{"compound": "Rb3YO3", "space_group": "C2/m", "method": "r²SCAN+rVV10", "net moment per formula unit [μB]": 0.00}
{"compound": "Mn₃FeC₂", "space_group": "Pm, No. 6", "method": "r²SCAN", "net moment per formula unit [μB]": 9.81}
{"compound": "KInSnS₄", "space_group": "P2₁/m, No. 11", "method": "PBE", "net moment per formula unit [μB]": 0.00}
{"compound": "BaNiC₂", "space_group": "P4/nmm, No. 129", "method": "r²SCAN", "net moment per formula unit [μB]": 0.00}